First-principles data

At the PBEsol+DMFT level, RuSrBa2O6 (I4/m) (remark: not the ground state) shows a maximum PM-phase persistent d-shell moment of 1.422 μB, a largest unscreened (instantaneous) d-shell local moment of 2.088 μB and a QP mass enhancement of 2.261.
According to HSE06, CoMnCsCl6 (P312) (remark: doubtful) has an electron effective mass m* of 5.04 m_e.